Compound	Symmetry	Method	Result
Be1 Ge1 Zr1	P63/mmc	r2SCAN meta-GGA	volume of the conventional unit cell 90.66 Å³; number of formula units Z 2
Al1 C1 Y2	R-3m	DFT (PBEsol)	unit cell volume (hexagonal axes) 253.0 Å³; number of atoms in the cell 12
Au1 Pt1	R-3m	EAM (force field)	conventional cell volume (hexagonal axes, Z = 3) 95.73 Å³; volume per atom 15.96 Å³
Cr2 Si1	P-3m1	r2SCAN meta-GGA	cell volume V 71.88 Å³; number of formula units Z 2; volume per atom 11.98 Å³